Calculated properties

r2SCAN run on HfPd7Sb2 in I4/mmm finished: modulus of the antimony nuclear quadrupole coupling e²Qq/h = 79.5 MHz, highest nuclear quadrupole resonance frequency of antimony = 23.8 MHz
r2SCAN+rVV10 run on CsNa2BiBr6 in R3 finished: modulus of the bismuth nuclear quadrupole coupling e²Qq/h = 44.4 MHz, highest nuclear quadrupole resonance frequency of bismuth = 7.40 MHz
r2SCAN run on Y8BSe4S3 in R-3m finished: modulus of the sulfur nuclear quadrupole coupling e²Qq/h = 1.16 MHz, highest nuclear quadrupole resonance frequency of sulfur = 0.584 MHz
r2SCAN run on barium zinc germanate in P63 finished: modulus of the germanium nuclear quadrupole coupling e²Qq/h = 8.88 MHz, highest nuclear quadrupole resonance frequency of germanium = 1.46 MHz
r2SCAN run on LaScSn6 in P4/mmm finished: modulus of the scandium nuclear quadrupole coupling e²Qq/h = 3.49 MHz, highest nuclear quadrupole resonance frequency of scandium = 0.748 MHz
r2SCAN+U run on Mg2MnMoO6 in P1 finished: modulus of the molybdenum nuclear quadrupole coupling e²Qq/h = 1.27 MHz, highest nuclear quadrupole resonance frequency of molybdenum = 0.344 MHz
r2SCAN run on Co2NiGa in Cmcm finished: modulus of the nickel nuclear quadrupole coupling e²Qq/h = 6.68 MHz, highest nuclear quadrupole resonance frequency of nickel = 3.41 MHz, gallium electric field gradient (V_zz) = -1.02 ×10²¹ V/m², asymmetry parameter of the electric field gradient at Ga = 1, modulus of the gallium nuclear quadrupole coupling e²Qq/h = 4.21 MHz, highest nuclear quadrupole resonance frequency of gallium = 2.43 MHz
r2SCAN run on La2MnPd3P4 in P-4m2 finished: modulus of the manganese nuclear quadrupole coupling e²Qq/h = 5.32 MHz, highest nuclear quadrupole resonance frequency of manganese = 1.59 MHz
r2SCAN+U+rVV10 run on MnMo2F12 in P-1 finished: modulus of the molybdenum nuclear quadrupole coupling e²Qq/h = 6.96 MHz, highest nuclear quadrupole resonance frequency of molybdenum = 2.04 MHz
r2SCAN run on Ni2PdCu5 in C2/m finished: modulus of the palladium nuclear quadrupole coupling e²Qq/h = 17.8 MHz, highest nuclear quadrupole resonance frequency of palladium = 5.07 MHz
r2SCAN run on MnNi2AgN in P4/mmm finished: modulus of the nickel nuclear quadrupole coupling e²Qq/h = 12.9 MHz, highest nuclear quadrupole resonance frequency of nickel = 7.38 MHz, silver electric field gradient (V_zz) = -3.54 ×10²¹ V/m², asymmetry parameter of the electric field gradient at Ag = 0.00, nitrogen electric field gradient (V_zz) = -2.29 ×10²¹ V/m², asymmetry parameter of the electric field gradient at N = 0.00
r2SCAN run on Ni3Ga2Al2 in R-3m finished: modulus of the aluminum nuclear quadrupole coupling e²Qq/h = 6.70 MHz, highest nuclear quadrupole resonance frequency of aluminum = 2.01 MHz
r2SCAN+rVV10 run on BaCuSnP in P4/nmm finished: modulus of the copper nuclear quadrupole coupling e²Qq/h = 2.25 MHz, highest nuclear quadrupole resonance frequency of copper = 1.12 MHz, tin electric field gradient (V_zz) = -9.33 ×10²¹ V/m², asymmetry parameter of the electric field gradient at Sn = 0.00, phosphorus electric field gradient (V_zz) = 0.72 ×10²¹ V/m², asymmetry parameter of the electric field gradient at P = 0.00
r2SCAN+U run on LiBiMnF6 in P-31c finished: modulus of the bismuth nuclear quadrupole coupling e²Qq/h = 44.4 MHz, highest nuclear quadrupole resonance frequency of bismuth = 7.40 MHz, manganese electric field gradient (V_zz) = 1.15 ×10²¹ V/m², asymmetry parameter of the electric field gradient at Mn = 0.00, modulus of the manganese nuclear quadrupole coupling e²Qq/h = 9.18 MHz, highest nuclear quadrupole resonance frequency of manganese = 2.75 MHz
r2SCAN run on SrCaAu3 in Cmcm finished: modulus of the calcium nuclear quadrupole coupling e²Qq/h = 0.580 MHz, highest nuclear quadrupole resonance frequency of calcium = 0.124 MHz
r2SCAN run on Cu2InAlSe4 in I-42m finished: modulus of the indium nuclear quadrupole coupling e²Qq/h = 58.9 MHz, highest nuclear quadrupole resonance frequency of indium = 9.81 MHz, aluminum electric field gradient (V_zz) = -0.26 ×10²¹ V/m², asymmetry parameter of the electric field gradient at Al = 0.00, modulus of the aluminum nuclear quadrupole coupling e²Qq/h = 0.933 MHz, highest nuclear quadrupole resonance frequency of aluminum = 0.280 MHz
r2SCAN+rVV10 run on Rb2BiHBr6 in Cm finished: modulus of the bismuth nuclear quadrupole coupling e²Qq/h = 62.0 MHz, highest nuclear quadrupole resonance frequency of bismuth = 10.3 MHz, hydrogen electric field gradient (V_zz) = 0.66 ×10²¹ V/m², asymmetry parameter of the electric field gradient at H = 0.01, modulus of the hydrogen nuclear quadrupole coupling e²Qq/h = 0.046 MHz, highest nuclear quadrupole resonance frequency of hydrogen = 0.034 MHz
r2SCAN run on stannite copper magnesium tin selenide finished: modulus of the magnesium nuclear quadrupole coupling e²Qq/h = 0.444 MHz, highest nuclear quadrupole resonance frequency of magnesium = 0.133 MHz, tin electric field gradient (V_zz) = 0.192 ×10²¹ V/m², asymmetry parameter of the electric field gradient at Sn = 0.00, selenium electric field gradient (V_zz) = 27.0 ×10²¹ V/m², asymmetry parameter of the electric field gradient at Se = 0.08
r2SCAN run on Mo2NiB2 in P4/mbm finished: modulus of the nickel nuclear quadrupole coupling e²Qq/h = 8.08 MHz, highest nuclear quadrupole resonance frequency of nickel = 4.04 MHz, boron electric field gradient (V_zz) = -0.36 ×10²¹ V/m², asymmetry parameter of the electric field gradient at B = 0.24, modulus of the boron nuclear quadrupole coupling e²Qq/h = 0.350 MHz, highest nuclear quadrupole resonance frequency of boron = 0.177 MHz
r2SCAN+rVV10 run on Rb2KAg3P2 in R-3m finished: modulus of the potassium nuclear quadrupole coupling e²Qq/h = 1.46 MHz, highest nuclear quadrupole resonance frequency of potassium = 0.728 MHz, silver electric field gradient (V_zz) = -21.7 ×10²¹ V/m², asymmetry parameter of the electric field gradient at Ag = 0.17, phosphorus electric field gradient (V_zz) = 0.67 ×10²¹ V/m², asymmetry parameter of the electric field gradient at P = 0.00
r2SCAN+rVV10 run on CrNbSe4S in P21/m finished: modulus of the niobium nuclear quadrupole coupling e²Qq/h = 20.3 MHz, highest nuclear quadrupole resonance frequency of niobium = 3.36 MHz, sulfur electric field gradient (V_zz) = -2.44 ×10²¹ V/m², asymmetry parameter of the electric field gradient at S = 0.77, modulus of the sulfur nuclear quadrupole coupling e²Qq/h = 4.09 MHz, highest nuclear quadrupole resonance frequency of sulfur = 2.24 MHz
r2SCAN run on RuSbO4 in I41md finished: modulus of the antimony nuclear quadrupole coupling e²Qq/h = 81.6 MHz, highest nuclear quadrupole resonance frequency of antimony = 24.5 MHz
r2SCAN+rVV10 run on KAg2AsSe3S in Cm finished: modulus of the sulfur nuclear quadrupole coupling e²Qq/h = 32.1 MHz, highest nuclear quadrupole resonance frequency of sulfur = 16.7 MHz
r2SCAN run on TiTaB4 in Immm finished: modulus of the tantalum nuclear quadrupole coupling e²Qq/h = 591 MHz, highest nuclear quadrupole resonance frequency of tantalum = 125 MHz, boron electric field gradient (V_zz) = 0.13 ×10²¹ V/m², asymmetry parameter of the electric field gradient at B = 0.12, modulus of the boron nuclear quadrupole coupling e²Qq/h = 0.126 MHz, highest nuclear quadrupole resonance frequency of boron = 0.063 MHz